| crystal | space group | functional | vibrational entropy (50 K) [J/(mol K)] | vibrational entropy (100 K) [J/(mol K)] | vibrational entropy (200 K) [J/(mol K)] | vibrational entropy (298 K) [J/(mol K)] | vibrational entropy (600 K) [J/(mol K)] | vibrational entropy (1000 K) [J/(mol K)] | measured |
|---|---|---|---|---|---|---|---|---|---|
| MgCuP | Pnma | DFT (r2SCAN) | 6.6 | 25.5 | 61.2 | 87.3 | 137.1 | 174.9 | - |
| LaCuFeO4(O2) | P1 | r²SCAN+U | 19.8 | 61.2 | 141.3 | 206.1 | 342.0 | 450.9 | - |
| K2SiS3 (potassium metathiosilicate) | C2/m | r²SCAN+rVV10 | 27.0 | 73.8 | 145.8 | 196.2 | 294.0 | 369.0 | - |
| σ-nickel pyrophosphate (Ni2P2O7) | P2_1/c | r²SCAN+U | 9 | 38 | 110 | 174 | 320 | 448 | - |
| AgCu(SeO4)2 | P-1 | DFT (r2SCAN) | 26 | 80 | 181 | 263 | 439 | 583 | - |
| B1 cesium fluoride (CsF) | - | DFT (r2SCAN) | 18.8 | 42.4 | 73.0 | 92.2 | 126.6 | 152.0 | standard entropy 93 J/(mol K) (298 K) |
| YOs2Si2 | I4/mmm | DFT (r2SCAN) | 12.0 | 43.5 | 99.5 | 141.0 | 222.0 | 284.5 | - |
| ThNiSn | F-43m | DFT (r2SCAN) | 14.7 | 46.2 | 91.2 | 119.7 | 171.3 | 209.1 | - |